RbPt2S3 (P-3m1) was studied in r2SCAN+rVV10 shifted to the HSE06 gap, where its theoretical energy difference ΔE (absorption onset minus band gap) equals 0.07 eV, its energy at which direct absorption first reaches 10 per micrometre equals 2.50 eV, its α_dir(589 nm) equals 0.00 per μm and its photovoltaic efficiency limit of a 0.5 μm film from direct optical transitions equals 15.3 %.